r²SCAN+rVV10 predicts that P63/mmc Ti3Al(20-21) on I-42m Cu2ZnSiTe4(103) has a closest atomic contact across the interface of 2.50 Å and an interfacial dipole of -0.53 eV.